Computed values

trigonal CdTe2Zn (P3m1, No. 156), F_Te center, site 1a at 0 0 0.38 by r²SCAN+rVV10 with HSE06 band edges -> E(+/−) - E_VBM 1.09 eV, E_CBM - E(+/−) 0.59 eV
monoclinic potassium disilicate (Cc, No. 9), v_O center, site 4a at 0.4 0.08 0.22 by HSE06 (remark: further charges may be stable) -> E(2+/0) - E_VBM 3.07 eV, E_CBM - E(2+/0) 3.10 eV
LaNbO4 (I41/a), Mg on La's site by DD-RSH-CAM -> E(2+/+) - E_VBM 1.94 eV, E_CBM - E(2+/+) 5.11 eV, E(+/−) - E_VBM 2.08 eV, E_CBM - E(+/−) 4.97 eV
MgZnSe2 (I-42d), Al on Zn's site by HSE06 -> E(+/0) - E_VBM 3.02 eV, E_CBM - E(+/0) 0.04 eV
InGaZnO4 (P2/m), Sn on In's site next to W on In's site, an ordered alloy by r²SCAN (remark: Sn_In–W_In(+4) may not be converged) -> E(4+/3+) - E_VBM 1.03 eV
diamond (carbon), nearest-neighbor Si_C–Be_C pair by HSE06 -> E(0/−) - E_VBM 3.78 eV, E_CBM - E(0/−) 1.52 eV, E(−/2−) - E_VBM 4.41 eV, E_CBM - E(−/2−) 0.89 eV
MgHgZn2S4 (I-42m), Al on Zn's site by HSE06 -> E(+/0) - E_VBM 2.65 eV, E_CBM - E(+/0) 0.03 eV
6H-ZnS (P63mc), F on S's site, site 2b at 1/3 2/3 0.29 by HSE06 -> E(+/−) - E_VBM 2.62 eV, E_CBM - E(+/−) 0.77 eV
scheelite-type zirconium orthosilicate, Al_Si center by r²SCAN with HSE06 band edges -> E(0/−) - E_VBM 1.01 eV, E_CBM - E(0/−) 4.97 eV
beta-gallia, nearest-neighbor Be_Ga–Be_Ga pair by r²SCAN -> E(0/−) - E_VBM 0.49 eV, E(−/2−) - E_VBM 0.80 eV
tetragonal HKNa2O2 (I4mm, No. 107), F_O center, site 2a at 0 0 0.36 by HSE06 (remark: further charges may be stable) -> E(+/−) - E_VBM 3.77 eV, E_CBM - E(+/−) 0.07 eV
monoclinic Ba2GaGeN (P21/m, No. 11), v_Ba center, site 2e at 0.19 0.25 0.38 by HSE06 -> E(0/−) - E_VBM 0.00 eV, E_CBM - E(0/−) 0.38 eV, E(−/2−) - E_VBM 0.02 eV, E_CBM - E(−/2−) 0.36 eV
argutite (germanium oxide), v_Ge center by r²SCAN (remark: v_Ge can rearrange into a lower defect) -> E(2−/3−) - E_VBM 0.90 eV
cubic yttrium(III) oxide, nearest-neighbor Si_Y–Al_Y pair by r²SCAN -> E(2+/+) - E_VBM 0.32 eV, E(+/−) - E_VBM 4.06 eV
GaSe (P-6m2), N on Se's site, site 2i at 2/3 1/3 0.15 by HSE06 -> E(0/−) - E_VBM 0.20 eV, E_CBM - E(0/−) 1.64 eV
monoclinic zirconium oxide (P21/c, No. 14), nearest-neighbor Ge_Zr–C_O pair by HSE06 (remark: the host may rearrange around C_O–Ge_Zr(+6); C_O–Ge_Zr(+6) may not be converged) -> E(6+/4+) - E_VBM 1.77 eV, E_CBM - E(6+/4+) 3.43 eV
tetragonal Cu2MoSe4 (P-42m, No. 111), Mo_i center by r²SCAN+rVV10 with HSE06 band edges -> E(2+/+) - E_VBM 0.17 eV, E_CBM - E(2+/+) 1.18 eV, E(+/0) - E_VBM 0.82 eV, E_CBM - E(+/0) 0.54 eV
monoclinic bismuth triselenide (C2/m, No. 12), Mg_Bi center, site 4i at 0.23 0 0.7 by r²SCAN+rVV10 with HSE06 band edges -> E(+/−) - E_VBM 0.56 eV, E_CBM - E(+/−) 0.28 eV
zinc-blende SiGe (F-43m), vacancy of Ge next to interstitial F, an ordered alloy by HSE06 (remark: v_Ge–F_i(+1) can rearrange into a lower defect; v_Ge–F_i can rearrange into a lower defect) -> E(+/−) - E_VBM 0.08 eV, E_CBM - E(+/−) 1.01 eV
orthorhombic AsO5Sb (P212121, No. 19), Si_Sb center by HSE06 -> E(+/0) - E_VBM 1.18 eV, E_CBM - E(+/0) 2.79 eV, E(0/−) - E_VBM 1.63 eV, E_CBM - E(0/−) 2.34 eV
monoclinic calcium titanium silicate (C2/c, No. 15), v_Ti center by HSE06 -> E(+/−) - E_VBM 2.04 eV, E_CBM - E(+/−) 2.65 eV
rock-salt magnesium sulphide, Cl_S center by HSE06 (remark: further charges may be stable) -> E(+/0) - E_VBM 3.78 eV, E_CBM - E(+/0) 0.02 eV
rhombohedral Al3As5Ba3 (R-3c, No. 167), Al_i center by r²SCAN+rVV10 with HSE06 band edges -> E(3+/2+) - E_VBM 0.44 eV, E_CBM - E(3+/2+) 1.51 eV, E(2+/+) - E_VBM 0.59 eV, E_CBM - E(2+/+) 1.36 eV, E(+/0) - E_VBM 1.37 eV, E_CBM - E(+/0) 0.58 eV
a-O-La (40 at.% La, balance O), v_O center, mean over sites by r²SCAN (remark: the same calculation in HSE06 failed its lab check; a learned potential made the glass) -> E(2+/+) - E_VBM 2.80 eV, E(+/0) - E_VBM 3.32 eV, E(0/2−) - E_VBM 3.59 eV
O1-nickel dioxide (P-3m1, No. 164), Ni_i center by r²SCAN+rVV10 with HSE06 band edges -> E(4+/2+) - E_VBM 0.40 eV, E_CBM - E(4+/2+) 2.09 eV
AgAlO2 (Pna21), interstitial O by HSE06 -> E(−/2−) - E_VBM 2.13 eV, E_CBM - E(−/2−) 0.26 eV
cubic AlAs8Ga7 (F-43m, No. 216), v_Al center by r²SCAN with HSE06 band edges -> E(2−/3−) - E_VBM 0.75 eV, E_CBM - E(2−/3−) 0.71 eV
Y3Al5O12 garnet, v_O center by r²SCAN with HSE06 band edges (remark: further charges may be stable) -> E(2+/+) - E_VBM 3.55 eV, E_CBM - E(2+/+) 2.70 eV, E(+/0) - E_VBM 3.99 eV, E_CBM - E(+/0) 2.26 eV
AgMoSbO6 (P-31c), O vacancy by DD-RSH-CAM (remark: further charges may be stable; The perfect crystal gains by a distortion that a defect or a carrier set off in another calculation, so it is probably unstable at 0 K, and these numbers are for the undistorted form) -> E(2+/+) - E_VBM 1.15 eV, E(+/0) - E_VBM 1.98 eV
monoclinic Al2Ca3P4 (C2/c, No. 15), v_P center, site 8f at 0.16 0.09 0.94 by r²SCAN with HSE06 band edges -> E(3+/2+) - E_VBM 0.04 eV, E_CBM - E(3+/2+) 1.89 eV, E(2+/+) - E_VBM 0.18 eV, E_CBM - E(2+/+) 1.75 eV, E(+/0) - E_VBM 1.40 eV, E_CBM - E(+/0) 0.53 eV
trigonal CsHoK2O8P2 (P-3m1, No. 164), O_i center by r²SCAN with HSE06 band edges (remark: 4f levels left out) -> E(+/0) - E_VBM 1.36 eV, E_CBM - E(+/0) 5.44 eV, E(0/−) - E_VBM 3.66 eV, E_CBM - E(0/−) 3.15 eV, E(−/2−) - E_VBM 3.87 eV, E_CBM - E(−/2−) 2.94 eV
cubic gallium(III) arsenide, nearest-neighbor Te_As–Si_Ga pair by HSE06 -> E(2+/0) - E_VBM 1.12 eV, E_CBM - E(2+/0) 0.23 eV